| crystal | space group | case | expt. | theory | remark | result |
|---|---|---|---|---|---|---|
| alpha-Co | No. 194 | Re at a substitutional site (Re_Co), 1 out of 36 | - | PBEsol+DMFT | - | largest lasting magnetic moment of any d shell in the paramagnetic regime 0.700 μ_B; largest unscreened (instantaneous) d-shell local moment 1.597 μ_B |
| Zr6C4As | Cmcm | - | - | DFT-r2SCAN | - | As 4p-band center vs. E_F (occupied states) -3.90 eV |
| MgPtSc2O6 | No. 148 | T/K = 300 | - | DFT-r2SCAN | - | lattice thermal conductivity κ_L 13 W/m-K; lattice contribution to thermal conductivity in the isotopically pure limit 13 W/m-K; lattice thermal conductivity κ_L for 100 nm grains 7.9 W/m-K; phonon thermal diffusivity 4.8 mm²/s; volumetric heat capacity at constant volume 2.71 MJ/(m³ K); heat-capacity-weighted anharmonic linewidth (% of frequency) 1.4 |
| TiTaWMo | No. 6 | - | - | TM | - | average DOS within approximately ±0.2 eV of the Fermi level 1.014 states/eV per atom; average Fermi velocity 3.914 10⁵ m/s |
| Tl2Mg2USe6 | C2/m | - | - | r²SCAN+rVV10 | - | d_NN(U–Se) 2.69 Å; d_NN(Mg–Se) 2.74 Å; d_NN(Tl–Se) 3.21 Å |
| NiTe | No. 84 | - | NiTe (P63/mmc): bulk modulus = 103 GPa | r²SCAN+rVV10 | - | bulk modulus B_0 85 GPa |
| Sr2IrTaO6 | No. 225 | - | - | DFT-r2SCAN | - | E_above_hull 21 meV per atom; E_coh 6.24 eV atom⁻¹; density 8.42 g cm⁻³; DFT+SOC formation energy -2.674 eV atom⁻¹ |
| Cu2BeSiSe4 | No. 82 | - | - | DFT-r2SCAN | - | density 5.07 g cm⁻³; formation energy with respect to competing phases 3 meV per atom; E_coh 3.81 eV atom⁻¹ |
| TlGaSSe | No. 12 | uniaxially strained by -3% along [100] | - | r²SCAN+rVV10 | - | longest Se bond length in the first coordination shell 2.923 Å; mean strain normal to the load axis 2.545 % |
| Mg6PtAg5 | Cmmm | (132) surface | - | DFT-r2SCAN | - | γ_surf 0.98 J/m2 |
| CsInP2O7 | P21/c | - | - | DFT-r2SCAN | - | density of states effective mass for electrons 0.50 m_0; effective density of states at the conduction band edge at room temperature 9e+18 per cm³; energy distance from the lowest conduction band to the next 1.06 eV; hole effective mass 5.8 m_0; density of states effective mass of holes 5.4 m_0; valence-band effective DOS at room temperature 3.2e+20 per cm³ |
| GdCuOSe | No. 129 | - | - | DFT-r2SCAN | - | antiferromagnetic ordering temperature 2.0 K; molecular-field ordering temperature 9.7 K; Weiss temperature -25 K; magnon bandwidth 0.71 meV; fastest spin-wave speed 0.11 km/s; spin-wave velocity along the slowest direction 0.09 km/s |
| Sr2Ag3Au2 | No. 12 | - | - | DFT-r2SCAN | - | unscreened intraband plasma energy 4.80 eV; minimum Drude plasma frequency over polarization directions 3.68 eV; lowest bulk plasmon energy 7.39 eV; LSPR quality factor −ε′/ε″ (λ = 633 nm) 0.77; fraction of incident sunlight absorbed by an opaque specimen 35 %; visible light transmittance of a 10 nm film 38 % |
| Ag6Si2O7 | No. 12 | - | - | DFT-r2SCAN | - | d_NN(Si–O) 1.62 Å; d_NN(Ag–O) 2.05 Å |
| Ca3Th2HfAs6 | No. 12 | - | - | r²SCAN+rVV10 | - | E_above_hull 28 meV per atom; E_coh 5.19 eV atom⁻¹; density 6.53 g cm⁻³; DFT+SOC formation energy -1.492 eV atom⁻¹ |
| YWN3 | No. 11 | N self-interstitial (N_i), atomic chemical potentials pinned by the products of host decomposition | - | r²SCAN with HSE06 band edges | further charges may be stable | formation energy with the Fermi level at midgap 3.50 eV |